Crystal, Space group, Theory, Result
Ba6Bi2SbAs, P21/c, r2SCAN+rVV10, Ba 5p electron count per atom (filled states) 6.0; DOS-weighted average of E − E_VBM over occupied Ba 5p states -13.30 eV; Bi 6s electron count per atom (filled states) 1.9; DOS-weighted average of E − E_VBM over occupied Bi 6s states -9.16 eV; Bi 6p electron count per atom (filled states) 4.9; DOS-weighted average of E − E_VBM over occupied Bi 6p states -0.61 eV
PbCd2SSe2, P3m1, r²SCAN, frequency of the lowest Γ-point optical mode (negative values denote imaginary frequencies) 49.28 cm-1
YThGe2, Amm2, r²SCAN, enthalpy of formation -0.85 eV/atom
MgHf2C, R-3m, r²SCAN, width of the energy range where the principal components of Re ε differ in sign 0.00 eV; average imaginary part of the interband relative permittivity (800–2500 nm) 28